Simulation summary

[r2SCAN+rVV10] As2Se3 (arsenic selenide) (space group R-3m): EFG tensor eigenvalue Vzz for As = 0.23 ×10²¹ V/m², EFG asymmetry (As) = 0.00, As quadrupolar coupling constant CQ (absolute value) = 1.75 MHz, highest NQR transition frequency for As = 0.876 MHz
[DFT (r2SCAN)] CaY2Al (space group Immm): EFG tensor eigenvalue Vzz for Al = -1.01 ×10²¹ V/m², EFG asymmetry (Al) = 0.52, Al quadrupolar coupling constant CQ (absolute value) = 3.57 MHz, highest NQR transition frequency for Al = 1.02 MHz
[r2SCAN+rVV10] KNaCa2Cl6 (space group R3): EFG tensor eigenvalue Vzz for K = 1.40 ×10²¹ V/m², EFG asymmetry (K) = 0.00, K quadrupolar coupling constant CQ (absolute value) = 2.05 MHz, highest NQR transition frequency for K = 1.02 MHz, EFG tensor eigenvalue Vzz for Na = 0.21 ×10²¹ V/m², EFG asymmetry (Na) = 0.00
[DFT (r2SCAN)] Tl2Y4Cu4S9 (space group C2/m): EFG tensor eigenvalue Vzz for Tl = -6.30 ×10²¹ V/m², EFG asymmetry (Tl) = 0.26
[DFT (r2SCAN)] Sr2ScPd7P3 (space group I-4m2): EFG tensor eigenvalue Vzz for Sr = 2.62 ×10²¹ V/m², EFG asymmetry (Sr) = 0.16, Sr quadrupolar coupling constant CQ (absolute value) = 19.3 MHz, highest NQR transition frequency for Sr = 3.21 MHz, EFG tensor eigenvalue Vzz for Sc = 0.58 ×10²¹ V/m², EFG asymmetry (Sc) = 0.00
[r2SCAN+rVV10] Y6Si2BiSe3 (space group C2/m): EFG tensor eigenvalue Vzz for Si = 0.31 ×10²¹ V/m², EFG asymmetry (Si) = 0.63, EFG tensor eigenvalue Vzz for Bi = 3.60 ×10²¹ V/m², EFG asymmetry (Bi) = 0.06, Bi quadrupolar coupling constant CQ (absolute value) = 36.8 MHz, highest NQR transition frequency for Bi = 6.13 MHz
[DFT (r2SCAN)] Hf2ZrRhAu2Al3 (space group Amm2): EFG tensor eigenvalue Vzz for Hf = -12.1 ×10²¹ V/m², EFG asymmetry (Hf) = 0.55, Hf quadrupolar coupling constant CQ (absolute value) = 989 MHz, highest NQR transition frequency for Hf = 205 MHz, EFG tensor eigenvalue Vzz for Zr = -5.42 ×10²¹ V/m², EFG asymmetry (Zr) = 0.73
[r2SCAN+rVV10] Ce(HPO3)2 (space group P-3m1): EFG tensor eigenvalue Vzz for Ce = 9.96 ×10²¹ V/m², EFG asymmetry (Ce) = 0.00, EFG tensor eigenvalue Vzz for H = 1.72 ×10²¹ V/m², EFG asymmetry (H) = 0.00, H quadrupolar coupling constant CQ (absolute value) = 0.119 MHz, highest NQR transition frequency for H = 0.089 MHz
[DFT (r2SCAN)] Ca2SnO4 (calcium orthostannate) (space group Imma): EFG tensor eigenvalue Vzz for Sn = -12.7 ×10²¹ V/m², EFG asymmetry (Sn) = 0.62
[DFT (r2SCAN)] K2ThO3 (space group C2/m): EFG tensor eigenvalue Vzz for Th = 26.7 ×10²¹ V/m², EFG asymmetry (Th) = 0.10, Th quadrupolar coupling constant CQ (absolute value) = 2007 MHz, highest NQR transition frequency for Th = 601 MHz
[DFT (r2SCAN)] Zr4CuN2 (space group Cmcm): EFG tensor eigenvalue Vzz for Cu = 3.98 ×10²¹ V/m², EFG asymmetry (Cu) = 0.85, Cu quadrupolar coupling constant CQ (absolute value) = 21.2 MHz, highest NQR transition frequency for Cu = 11.8 MHz, EFG tensor eigenvalue Vzz for N = -0.25 ×10²¹ V/m², EFG asymmetry (N) = 0.96
[DFT (r2SCAN)] ordered AlSb0.125As0.875 (space group F-43m): EFG tensor eigenvalue Vzz for Sb = 0.00 ×10²¹ V/m²